First-principles data

CsKNa2Te2 (space group P4mm) | MACE-MPA-0 (machine-learned potential) | unit-cell volume: 230.0 Å³ | number of formula units Z: 1 | volume per atom: 38.33 Å³
VHfTaS6 (space group R3) | rev-vdW-DF2 | unit-cell volume (hexagonal axes, 27 atoms): 529.5 Å³
Tl3AsTe3 (space group P213) | r2SCAN+rVV10 | unit-cell volume: 934.1 Å³ | number of formula units Z: 4
SiOF2 (space group Ama2) | DFT-r2SCAN | unit-cell volume: 212.8 Å³ | number of atoms in the cell: 16